Simulation summary

[r²SCAN] Ba2PdAu3 (No. 25): formation energy relative to the convex hull = 18 meV per atom, cohesive energy = 3.83 eV atom⁻¹, DOS at the Fermi level = 0.33 per eV per atom, γ_band = 4.74 mJ/(mol K²), ρ_calc = 9.65 g/cm^3, formation energy E_f calculated with spin–orbit coupling (SOC) = -0.743 eV atom⁻¹
[PBEsol+DMFT] SrRu2Ga5 (No. 71): Sommerfeld coefficient γ = 10.384 mJ/(mol K²)
[PBEsol+DMFT] IrCo, (010) film, about 8 Å thick ({0001} on the underlying hexagonal axes), with Ru for the outermost Co: Sommerfeld coefficient γ = 6.492 mJ/(mol K²)
[r²SCAN] MgAg5Ga (No. 123): formation energy relative to the convex hull = 69 meV per atom, cohesive energy = 2.71 eV atom⁻¹, DOS at the Fermi level = 0.30 per eV per atom, γ_band = 4.97 mJ/(mol K²), ρ_calc = 8.27 g/cm^3
[r²SCAN] KVO3 (No. 57): CV at 50 K = 27.0 J/(mol K), CV at 100 K = 54.0 J/(mol K), CV at 200 K = 81.0 J/(mol K), CV at 298 K = 95.5 J/(mol K), CV at 600 K = 114.0 J/(mol K), CV at 1000 K = 120.5 J/(mol K)
[r2SCAN+rVV10] C38H33Si29 glass (mass density 2.379 g cm⁻³) (remark: a learned potential made the glass): vibrational entropy S_vib at 300 K = 0.936 k_B per atom, zero-point energy per atom = 169 meV per atom
[r2SCAN+rVV10] BiCrSe3 (No. 11): vib. entropy (50 K) = 27.0 J/(mol K), vib. entropy (100 K) = 74.0 J/(mol K), vib. entropy (200 K) = 145.0 J/(mol K), vib. entropy (298 K) = 191.5 J/(mol K), vib. entropy (600 K) = 276.5 J/(mol K), vib. entropy (1000 K) = 340.0 J/(mol K)
[PBEsol+DMFT] MnIr3 (No. 123) (remark: not the ground state): Sommerfeld coefficient γ = 23.804 mJ/(mol K²)
[r²SCAN] Ba2Ga5Sn3 (P-4m2): formation energy relative to the convex hull = 77 meV per atom, cohesive energy = 3.20 eV atom⁻¹, DOS at the Fermi level = 0.30 per eV per atom, γ_band = 7.0 mJ/(mol K²), ρ_calc = 6.15 g/cm^3, formation energy E_f calculated with spin–orbit coupling (SOC) = -0.397 eV atom⁻¹
[r2SCAN+rVV10] Te60Ga30In10 glass (remark: a learned potential made the glass): vibrational entropy S_vib at 300 K = 5.41 k_B per atom, zero-point energy per atom = 21.3 meV per atom
[r²SCAN] Ca2Au2Al3 (No. 12): formation energy relative to the convex hull = 67 meV per atom, cohesive energy = 3.72 eV atom⁻¹, DOS at the Fermi level = 0.48 per eV per atom, γ_band = 7.84 mJ/(mol K²), ρ_calc = 6.29 g/cm^3, formation energy E_f calculated with spin–orbit coupling (SOC) = -0.633 eV atom⁻¹
[r2SCAN+rVV10] EuI3 (No. 63): formation energy relative to the convex hull = 27 meV per atom, cohesive energy = 3.10 eV atom⁻¹, DOS at the Fermi level = 1.14 per eV per atom, γ_band = 10.72 mJ/(mol K²), ρ_calc = 5.85 g/cm^3, formation energy E_f calculated with spin–orbit coupling (SOC) = -1.423 eV atom⁻¹
[PBEsol+DMFT] SrRu2Ge2(001) slab (No. 70), 9.7 Å film: Sommerfeld coefficient γ = 5.350 mJ/(mol K²)
[PBEsol+DMFT] Ti2Ru3Al (P4/mmm), (110) surface, 8.6 Å film: Sommerfeld coefficient γ = 11.346 mJ/(mol K²)
[r²SCAN] GaTi4N3 (P63/mmc): formation energy relative to the convex hull = 0.0 meV per atom, cohesive energy = 6.15 eV atom⁻¹, DOS at the Fermi level = 0.17 per eV per atom, γ_band = 3.28 mJ/(mol K²), ρ_calc = 5.64 g/cm^3
[r2SCAN with the coupling to phonons] Ti2AlN (P63/mmc): r2SCAN Sommerfeld coefficient = 5.52 mJ/(mol K²); vs experimental value: Sommerfeld coefficient 5.92 mJ/(mol K²) (MAX phase, low-temperature heat capacity)